Crystal & Symmetry & System & Theory & Remark & Result \\
\hline
Mg2Ni3Rh (0001) & R-3m & outermost layer half a layer of Mg, subsurface 3 Ni & DFT (r2SCAN) & - & electron work function 3.83 eV \\
Rb2YbNb2O7 & I4/mmm & - & DFT (r2SCAN) & - & ε2 at 3 eV excluding the intraband (Drude) term 0.14; ε2 at 5 eV excluding the intraband (Drude) term 3.8 \\
non-crystalline TiGeOx (Ti:Ge = 90:10) & - & - & r2SCAN+rVV10 & a learned potential made the glass; this method failed its lab check; its conductivities tend to be low & κAF(300 K) 1.17 W/(m K); thermal diffusivity (300 K) 0.445 mm²/s \\
SrCrTeO6 & P-31c & - & DFT (r2SCAN) & - & absolute value of the nuclear quadrupole coupling constant of oxygen 6.02 MHz; highest NQR transition frequency for O 1.69 MHz \\
Fd-3m ZrMo2(110) on C2/c YNbO4(010) & - & - & r2SCAN+rVV10 & - & closest atomic contact across the interface 2.01 Å; interface dipole potential step ΔV -0.330 eV \\
VReSe4 & Cm & at 2 GPa & r2SCAN+D3(BJ) & - & maximum distance from Se to its first-shell neighbors 2.577 Å; change in cell volume -4.348 % \\
Y4Si2O7S3 & I41/amd & - & DFT (r2SCAN) & - & conduction-band effective mass parallel to the ab plane 2.0 m₀; electron effective mass along c 1.1 m₀ \\
CeCrTiO6 & P42nm & - & r2SCAN+U & - & DOS effective mass md* of the conduction band 6.1 m₀; effective conduction band density of states (300 K) 3.8e+20 per cm³; E(next same-spin CB) − E(lowest CB) 0.00 eV; energy of the opposite-spin conduction band minimum above the CBM 1.51 eV; mh* 3.7 m₀; hole DOS effective mass 4.8 m₀ \\
Rb2PbHg2Te4 & C2/m & - & r2SCAN+rVV10 shifted to the HSE06 gap & - & calculated excess of the optical onset over the energy gap 0.41 eV; energy at which direct absorption first reaches 10 per micrometre 2.17 eV; optical absorption coefficient for vertical transitions at a wavelength of 589 nm 9.4 per μm; ideal solar cell efficiency for a 0.5 μm thick absorber with direct absorption only 21.0 % \\
Na3Tm2InSe6 & C2/m & In_Tm defect, in the growth regime where the defect forms most readily & r2SCAN+rVV10 with HSE06 band edges & - & formation energy with the Fermi level at midgap 0.02 eV \\
Lu4Zr3O12 & P1 & Zr on Lu's site, site 1a at 0.09 0.55 0.25 & r2SCAN with HSE06 band edges & further charges may be stable & zero-phonon transition energy for hole capture by the q = 0 defect 5.01 eV; relaxation energy for hole capture in charge state 0 0.83 eV; mean phonon energy ħω for hole capture at q = 0 68 meV; Huang–Rhys factor S (lower bound, hole capture, q = 0) 12.3; crossing-point barrier for nonradiative multiphonon hole capture by the center in charge state 0 5.23 eV; photoluminescence peak energy for radiative recombination of a valence-band hole with the defect in charge state 0 4.17 eV \\
rhombohedral SrSn2As2 (0001) on an InSe (0001) [P-6m2] substrate & - & - & r2SCAN+rVV10 & this method failed a lab check: work of separation & interfacial work of separation 0.30 J m-2 \\
La3Ag4Sn4 & Immm & - & DFT (r2SCAN) & - & σ_abs/V for a small spherical nanoparticle in water at λ = 400–700 nm 13 μm²/μm³; σ_abs/V for a small spherical nanoparticle in water at λ = 700–1350 nm 4.6 μm²/μm³ \\
manganic phosphate & C2/c & - & r2SCAN+U & - & total magnetic moment per atom 0.67 Bohr magnetons per atom \\
K8FeSb7S16 & C2 & - & r2SCAN+rVV10 & - & formation energy from the elements -0.86 eV per atom \\
Mg4CdZnO6 & Pm & - & DFT (r2SCAN) & doubtful & mh* (harmonic average over directions) 1.757 m₀ \\